Simulation summary

Ga2Cu2CaLa (space group P-3m1, trigonal), lattice parameters set to SrCaCu2Ga2 values by DFT-r2SCAN => out-of-plane (c-axis) ρλ product 16.58 10⁻¹⁶ Ω m²
Cu3Ni2Zr (space group P6/mmm, hexagonal) by SOGGA => out-of-plane (c-axis) ρλ product 7.635 10⁻¹⁶ Ω m²